Q: What does r2SCAN give for Y₁₀In₃Bi₃ (P6̄2m)?
A: The average net Bader charge per Y atom is 1.31 e, the average net Bader charge per In atom is -2.35 e and the average net Bader charge per Bi atom is -2.00 e.

Task: estimate the r2SCAN+rVV10 shifted to the HSE06 gap result for Na₃Tl₃SnCl₈ (R3̄m).
Answer: ordinary refractive index at 589 nm 1.95 and real part of the refractive index for E ∥ c at 589 nm 1.99

Task: estimate the HSE06+D3 result for Bi₄Sb₂S₃ (P3̄m1).
Answer: computed VBM–CBM gap 0.75 eV

Task: estimate the HSE06 result for PNO (Cc).
Answer: frequency of the lowest Γ-point optical mode (negative values denote imaginary frequencies) 212.8 cm⁻¹

Q: What does Boltzmann transport at a constant relaxation time (r2SCAN's bands fitted to HSE06's, with spin-orbit coupling) give for ordered In₀.₅Al₀.₅Sb (I4̄2d) (temperature: 300, bands: hse06, doping: 19)?
A: The CRTA Seebeck coefficient α at nh = 10¹⁹ cm⁻³ and T = 300 K is 227 μV K⁻¹, the hole conductivity effective mass at room temperature and a carrier concentration of 10¹⁹ cm⁻³ is 0.36 mₑ, the p-type complexity factor Nv*K* at room temperature and p = 10¹⁹ cm⁻³ is 1.9, the (S²σ)_max for hole doping (CRTA, τ = 10 fs, T = 300 K) is 5.0 μW/(cm K²), the p-type PF_max (best axis, 300 K, τ = 10 fs) is 5.0 μW/(cm K²) and the p-type power factor anisotropy at room temperature (best-axis peak over worst-axis value at the same doping) is 1.0.

Task: estimate the r2SCAN result for ordered In₀.₆Al₀.₄P₀.₆As₀.₄ (Imm2) ((001)-plane biaxial strain: +2%).
Answer: volume 25.0 Å3/atom

Q: What does r2SCAN give for the (001) surface of GdAlO3 (Imma) (ending in half a plane of O over O)?
A: The O surface-atom displacement along the outward normal, referenced to the slab center is -0.33 angstrom.

Task: estimate the optPBE-vdW result for Cu incorporated on the Hf sublattice (Cu(Hf)) in B1 hafnium nitride (1/27 substitution) (remark: doubtful).
Answer: D(E) averaged from about 0.4 eV below to about 0.4 eV above EF 0.270 states/eV per atom